When the (010) surface of Th2Al2C3 (Pnnm) (5.8 Å film) is calculated with PET-MAD-S 1.6 (machine-learned potential), the E_surf is 2.1 J m-2.
We ran DFT (PBEsol) on the (11-20) facet of ZrNbCGe (P-3m1) (film thickness 8.1 Å) and found that its E_surf is 2.4 J m-2.
We ran r2SCAN meta-GGA on the (110) facet of Li2AgF5 (C2/m) (remark: perhaps lowered by a distortion) and found that its E_surf is 0.1 J m-2.
When the (40-41) facet of Zr15WO9N16 (R3) is calculated with r2SCAN meta-GGA, the E_surf is 1.3 J m-2.
When the (11-3) facet of cryolite-type Na3CuF6 is calculated with r2SCAN+U+rVV10, the E_surf is 0.7 J m-2.
We ran r2SCAN+rVV10 on the (331) surface of antifluorite Rb2O (Fm-3m) (ending in Rb over O) and found that its E_surf is 0.3 J m-2.
When the (0001) facet of NaY2Hf4C2N5 (R-3m) is calculated with r2SCAN meta-GGA (remark: may be polar), the E_surf is 1.8 J m-2.
When the (0001) facet of InGe6Se8 (R-3) is calculated with r2SCAN+rVV10, the E_surf is 0.2 J m-2.
When the (20-1) facet of CuMg2O3 (C2/m) (O-terminated, with Mg beneath) is calculated with r2SCAN meta-GGA, the E_surf is 1.4 J m-2.
When the (101) facet of NaPoSe2 (I41/amd) (film thickness 5.3 Å) is calculated with r2SCAN meta-GGA, the E_surf is 0.3 J m-2.
When the (100) surface of kyanite (Al2SiO5) (P-1) (ending in O (out of AlO) over Al (out of AlO) and O) is calculated with r2SCAN meta-GGA, the E_surf is 1.8 J m-2.
We ran r2SCAN meta-GGA on the (110) surface of Ni2NbAl (Fm-3m) (no spin) and found that its E_surf is 2.1 J m-2.
When the (100) facet of Zr2Co2Au (P4/mbm) (film thickness 3.4 Å) is calculated with HSE03 (remark: doubtful: it includes the strain energy of another functional's geometry), the E_surf is 1.3 J m-2.
We ran r2SCAN+rVV10 on the (100) facet of BaSeS2 (P-421m) and found that its E_surf is 0.6 J m-2.
We ran r2SCAN+U on the (10-1) surface of Rb4Fe2O5 (C2/c) (ending in Rb over half a plane of O and Rb2Fe2O3) and found that its E_surf is 0.3 J m-2.
When the (10-10) facet of CsIBr2 (R-3m) (film thickness 7.4 Å) is calculated with DFT (PBEsol), the E_surf is 0.1 J m-2.